Calculated properties

formula  functional  remark  result
P63/mmc WS2(0001) on P-3m1 SrMg2Sb2(0001)  r2SCAN+rVV10  -  work of separation per unit area 0.38 J m⁻²; shortest interfacial contact distance 2.81 Å; interfacial dipole shift 0.12 eV
C2/c ZnSiO3(100) on Cmc21 Ge2ON2(010)  r2SCAN+rVV10  -  work of separation per unit area 2.04 J m⁻²; shortest interfacial contact distance 1.76 Å; interfacial dipole shift -0.691 eV
P6_3/mmc Dy (0001)/P6_3/mmc WS2 (0001) interface  r2SCAN+rVV10  this method failed a lab check: work of separation  work of separation per unit area 1.48 J m⁻²
I4/mmm In(101) on Pnnm FeP2(001)  r2SCAN+rVV10  this method failed a lab check: work of separation  work of separation per unit area 1.86 J m⁻²